Simulation summary

Task: estimate the r2SCAN + SOC result for K<sub>2</sub>B<sub>2</sub>S<sub>5</sub> (Pnma).
Answer: r2SCAN-calculated gap including spin-orbit effects 3.05 eV

Q: What does r2SCAN+rVV10 give for Sr<sub>2</sub>AuBi<sub>2</sub> (C2/m)?
A: The 11 component of the elastic stiffness tensor in Voigt notation is 71.8 GPa, the 12 component of the elastic stiffness tensor in Voigt notation is 27.9 GPa, the 13 component of the elastic stiffness tensor in Voigt notation is 25.2 GPa, the 22 component of the elastic stiffness tensor in Voigt notation is 78.8 GPa, the 23 component of the elastic stiffness tensor in Voigt notation is 29.3 GPa and the 33 component of the elastic stiffness tensor in Voigt notation is 57.5 GPa.

Q: What does r2SCAN give for CaP2N4 (Cc)?
A: The k²_max (thickness-shear mode) is 21.8 %, the highest transverse thin-film piezoelectric coefficient e<sub>31</sub>,f is 1.54 C/m² and the highest piezoelectric harvester figure of merit is 23.0 GPa.

Task: estimate the r2SCAN result for a (103)-oriented Cs<sub>2</sub>Zn<sub>2</sub>As<sub>2</sub>Cl surface (I4/mmm).
Answer: WF 1.9 eV

Q: What does HSE06 give for Ta<sub>2</sub>Mo<sub>3</sub>IrAl<sub>2</sub> (P4mm)?
A: The near-Fermi-level density of states (DOS, window half-width ≈ 0.2 eV) is 0.496 states/eV per atom.

Q: What does r2SCAN+rVV10 give for Sb<sub>3</sub>Se<sub>2</sub> (C2/m)?
A: The atomic volume is 29 A^3/atom.

Q: What does r2SCAN shifted to the HSE06 gap give for RbHgRhF<sub>6</sub> (P312)?
A: The refractive index perpendicular to the c axis at 589 nm is 1.66 and the index of refraction for c-polarized light (589 nm) is 1.53.

Q: What does r2SCAN give for Mg<sub>2</sub>Mn<sub>3</sub>VS<sub>8</sub> (C2/m)?
A: The V quadrupolar coupling constant C<sub>Q</sub> (absolute value) is 7.27 MHz and the V NQR frequency ν<sub>NQR</sub> (highest line) is 1.49 MHz.